Calculated properties

SnO (space group Pmn21)
functional: r²SCAN+rVV10
Sn 5s electron count per atom (filled states): 1.5
barycentre of the filled part of the Sn 5s band referenced to the valence band edge E_v: -4.75 eV
Sn 5p electron count per atom (filled states): 1.3
barycentre of the filled part of the Sn 5p band referenced to the valence band edge E_v: -3.25 eV
O 2p electron count per atom (filled states): 5.0
barycentre of the filled part of the O 2p band referenced to the valence band edge E_v: -4.04 eV

Rb2NaAgF6 (space group Fm-3m)
functional: DFT-r2SCAN
Rb 4p electron count per atom (filled states): 6.0
barycentre of the filled part of the Rb 4p band referenced to the valence band edge E_v: -7.84 eV
Ag 4d electron count per atom (filled states): 8.9
barycentre of the filled part of the Ag 4d band referenced to the valence band edge E_v: -3.61 eV
F 2p electron count per atom (filled states): 5.7
barycentre of the filled part of the F 2p band referenced to the valence band edge E_v: -2.18 eV

AgPdO(PO4) (space group P-1)
functional: DFT-r2SCAN
O 2p electron count per atom (filled states): 4.9
barycentre of the filled part of the O 2p band referenced to the valence band edge E_v: -4.16 eV

LaAg4Sn (space group F-43m)
functional: DFT-r2SCAN
Sn 5s electron count per atom (filled states): 1.6
occupied Sn 5s band centre relative to E_F: -7.41 eV
Sn 5p electron count per atom (filled states): 3.1
occupied Sn 5p band centre relative to E_F: -2.76 eV

Nb14RuIr (space group Cmmm)
functional: DFT-r2SCAN
Nb 4d electron count per atom (filled states): 4.2
occupied Nb 4d band centre relative to E_F: -1.87 eV
Ru 4d electron count per atom (filled states): 7.2
occupied Ru 4d band centre relative to E_F: -2.86 eV
Ir 5d electron count per atom (filled states): 7.8
occupied Ir 5d band centre relative to E_F: -3.68 eV

RhPdIn2 (space group P4/mmm)
functional: DFT-r2SCAN
Rh 4d electron count per atom (filled states): 8.5
occupied Rh 4d band centre relative to E_F: -2.50 eV
Pd 4d electron count per atom (filled states): 9.4
occupied Pd 4d band centre relative to E_F: -3.44 eV
In 5s electron count per atom (filled states): 1.0
occupied In 5s band centre relative to E_F: -6.98 eV

Ag5BrCl5 (space group C2/m)
functional: DFT-r2SCAN
Ag 4d electron count per atom (filled states): 9.8
occupied Ag 4d band centre relative to E_F: -2.54 eV
Br 4p electron count per atom (filled states): 5.5
occupied Br 4p band centre relative to E_F: -3.35 eV
Cl 3p electron count per atom (filled states): 5.6
occupied Cl 3p band centre relative to E_F: -2.99 eV

Rb2AsF5 (space group Cmcm)
functional: DFT-r2SCAN
Rb 4p electron count per atom (filled states): 6.0
barycentre of the filled part of the Rb 4p band referenced to the valence band edge E_v: -8.50 eV
As 4s electron count per atom (filled states): 1.6
barycentre of the filled part of the As 4s band referenced to the valence band edge E_v: -6.69 eV
As 4p electron count per atom (filled states): 1.4
barycentre of the filled part of the As 4p band referenced to the valence band edge E_v: -4.34 eV

Ca2Ag3TaO6 (space group C2/m)
functional: DFT-r2SCAN
Ag 4d electron count per atom (filled states): 9.7
barycentre of the filled part of the Ag 4d band referenced to the valence band edge E_v: -2.65 eV
Ta 5d electron count per atom (filled states): 2.3
barycentre of the filled part of the Ta 5d band referenced to the valence band edge E_v: -4.15 eV
O 2p electron count per atom (filled states): 5.1
barycentre of the filled part of the O 2p band referenced to the valence band edge E_v: -2.76 eV

Cs3CeAc3Se8 (space group R-3m)
functional: r²SCAN+rVV10
Ac 5f electron count per atom (filled states): 0.4
barycentre of the filled part of the Ac 5f band referenced to the valence band edge E_v: -1.80 eV
Se 4p electron count per atom (filled states): 4.7
barycentre of the filled part of the Se 4p band referenced to the valence band edge E_v: -0.95 eV

MgCdZn2Te4 (space group I-42m)
functional: r²SCAN+rVV10
Cd 4d electron count per atom (filled states): 10
barycentre of the filled part of the Cd 4d band referenced to the valence band edge E_v: -8.22 eV
Zn 3d electron count per atom (filled states): 10
barycentre of the filled part of the Zn 3d band referenced to the valence band edge E_v: -6.68 eV
Te 5s electron count per atom (filled states): 1.9
barycentre of the filled part of the Te 5s band referenced to the valence band edge E_v: -10.80 eV

Ti3Nb2In3 (space group Immm)
functional: DFT-r2SCAN
In 5p electron count per atom (filled states): 2.4
occupied In 5p band centre relative to E_F: -3.00 eV